First-principles data

crystal; method; result
tetragonal PbTiO3(100) deposited on pyrite-type RuTe2(100); r2SCAN+rVV10 with HSE06 band edges; "valence band discontinuity ΔEv (positive if higher in PbTiO3) -0.27 eV; conduction band discontinuity ΔEc (positive if higher in PbTiO3) 1.89 eV"
Fm-3m SnTe(100) on P4/nmm BaZrN2(001); r2SCAN+rVV10 with HSE06 band edges; "valence band discontinuity ΔEv (positive if higher in SnTe) 0.387 eV; conduction band discontinuity ΔEc (positive if higher in SnTe) -1.34 eV"